{"compound": "BaNiS₂", "space_group": "P4/nmm, tetragonal", "method": "PET-OMat-S (machine-learned potential)", "cell volume V [Å³]": 175.9, "number of atoms in the cell": 8}
{"compound": "Sr2LaPd", "space_group": "P4/nmm", "method": "r2SCAN", "cell volume V (Z = 2) [Å³]": 336.5}